Sc4CoCu2Al in R-3m; DFT (r2SCAN); convex hull distance ΔE_hull 38 meV per atom; E_coh per atom 4.34 eV/atom; Fermi-level density of states 0.63 per eV per atom; bare linear specific-heat coefficient γb 11.84 mJ/(mol K²); density 4.73 g/cm3
Ag4YLa3 in P4/mmm, no. 123; DFT (r2SCAN); convex hull distance ΔE_hull 10 meV per atom; E_coh per atom 3.70 eV/atom; Fermi-level density of states 0.76 per eV per atom; bare linear specific-heat coefficient γb 14.32 mJ/(mol K²); density 7.28 g/cm3
ZrPuN2Te in P21/m, no. 11; DFT (r2SCAN); convex hull distance ΔE_hull 14 meV per atom; E_coh per atom 5.75 eV/atom; Fermi-level density of states 0.10 per eV per atom; bare linear specific-heat coefficient γb 1.15 mJ/(mol K²); density 8.33 g/cm3; SOC-corrected formation energy -1.619 eV/atom
Sc8P3S4 in C2/m, no. 12; DFT (r2SCAN); convex hull distance ΔE_hull 16 meV per atom; E_coh per atom 5.46 eV/atom; Fermi-level density of states 0.41 per eV per atom; bare linear specific-heat coefficient γb 14.7 mJ/(mol K²); density 3.39 g/cm3
MnMg8 in I4/mmm, no. 139; DFT (r2SCAN); convex hull distance ΔE_hull 53 meV per atom; E_coh per atom 1.83 eV/atom; Fermi-level density of states 0.47 per eV per atom; bare linear specific-heat coefficient γb 9.99 mJ/(mol K²); density 2.13 g/cm3
AlMoTi6 in R-3m, no. 166; DFT (r2SCAN); convex hull distance ΔE_hull 44 meV per atom; E_coh per atom 4.80 eV/atom; Fermi-level density of states 0.92 per eV per atom; bare linear specific-heat coefficient γb 17.36 mJ/(mol K²); density 5.04 g/cm3
Sn3Pt2PdLaCa2 in Amm2, no. 38; DFT (r2SCAN); convex hull distance ΔE_hull 30 meV per atom; E_coh per atom 4.68 eV/atom; Fermi-level density of states 0.50 per eV per atom; bare linear specific-heat coefficient γb 10.62 mJ/(mol K²); density 8.69 g/cm3; SOC-corrected formation energy -0.956 eV/atom
Sn3InNi4Sr2 in P-4m2, no. 115; DFT (r2SCAN); convex hull distance ΔE_hull 36 meV per atom; E_coh per atom 3.82 eV/atom; Fermi-level density of states 0.64 per eV per atom; bare linear specific-heat coefficient γb 15.1 mJ/(mol K²); density 7.05 g/cm3; SOC-corrected formation energy -0.381 eV/atom